Calculated properties

hexagonal Sc₅Sb [P6̄2m, No. 189] by r²SCAN -> net spin magnetisation including spin-orbit coupling 1.07 μB per formula unit
monoclinic Sc₄AsPS₂ [P2/m, No. 10] by r²SCAN -> Bader volume averaged over Sc sites 10.8 Å3, Bader volume averaged over As sites 28.3 Å3, Bader volume averaged over P sites 27.0 Å3, Bader volume averaged over S sites 25.7 Å3
amorphous AlN, Ni on Al's site, mean over sites by HSE06 (remark: this method failed its lab check in oxides; a learned potential made the glass) -> acceptor ionization energy (0/−1) 1.05 eV, (0/−1) thermodynamic transition level below the conduction band edge 2.47 eV, (−1/−2) thermodynamic transition level above the valence band edge 3.13 eV, (−1/−2) thermodynamic transition level below the conduction band edge 0.38 eV
Pb8MnFe2F24 [P21/c] by HSE06 -> theoretical smallest direct gap 2.83 eV, theoretical band gap with SOC 2.81 eV
trigonal NaInZrF₆ [P312, No. 149] by HISS (remark: without LO-TO splitting) -> maximum zone-center phonon frequency (no LO-TO splitting) 580 1/cm
MgZn5 [P6/mmm] by r²SCAN -> reflectivity at 450 nm 74 %, reflectivity at 550 nm 68 %, reflectivity at 633 nm 70 %, reflectivity at 650 nm 71 %
cubic ZrOS, (111) slab by r2SCAN+rVV10 -> E_surf 1.06 J/m2
rhombohedral Li₄PaU₃S₈ [R3̄m, No. 166] by r²SCAN -> distance to the convex hull 49 meV/atom, crystal binding energy relative to isolated atoms 5.02 eV atom⁻¹, ρ 6.10 g/cm^3, formation energy per atom including spin-orbit coupling -1.718 eV atom⁻¹
Hf3SSe3Te2 [Cm], -0.8% biaxial strain in the (100) plane by r2SCAN+D3(BJ) -> distance from sulfur to the furthest atom in its first coordination sphere 2.527 Å, ε⊥ (normal to the (100) plane) 0.752 %
cubic ordered Mg₀.₁₂₅Zn₀.₈₇₅Se [F4̄3m, No. 216], zirconium atom occupying a magnesium lattice site (Zr_Mg) by r2SCAN with HSE06 band edges (remark: further charges may be stable) -> N_unpaired (q = +2) 0.00, N_unpaired (q = +1) 1, N_unpaired (q = 0) 2
tetragonal Ir₂Be₂Al [P4/mbm, No. 127] by r²SCAN -> ρ 12.55 g/cm^3, decomposition energy ΔEd (compound minus competing phases) 95 meV/atom, crystal binding energy relative to isolated atoms 5.78 eV atom⁻¹, electronic density of states at the Fermi level N(EF) 0.30 per eV per atom
hexagonal Ni₂Cu₃Zn₃ [P6̄2m, No. 189] by r²SCAN -> Im ε_inter at ħω = 0.5 eV 78, Im ε_inter at ħω = 0.75 eV 38, Im ε_inter at ħω = 1 eV 26, Im ε_inter at ħω = 1.25 eV 23, Im ε_inter at ħω = 1.5 eV 16, Im ε_inter at ħω = 2 eV 13
rhombohedral PdPtBr₆ [R3̄, No. 148] by SG4 -> near-Fermi-level density of states (DOS, window half-width ≈ 0.2 eV) 0.729 states/eV per atom
orthorhombic SrMg₂WN₄ [Pmn2₁, No. 31], at 300 K by r²SCAN -> 50% quantile of the κL-weighted phonon frequency distribution for a 100 nm grain size 71 1/cm, 90% quantile of the κL-weighted phonon frequency distribution for a 100 nm grain size 233 1/cm
Mg2GaPN4 [Pmn21] by r²SCAN -> upper limit of the phonon spectrum 1021 1/cm, highest LO phonon frequency at Γ 1021 1/cm, phonon band center 491 1/cm, Debye temperature from the mean lattice vibrational frequency 942 K, largest phonon band gap 51 1/cm, energy of zero-point lattice vibrations 91.4 meV/atom
monoclinic Na₂Ga₂O₂SSe [Pm, No. 6] by GW (G0W0@PBE) -> theoretical VBM–CBM gap 4.01 eV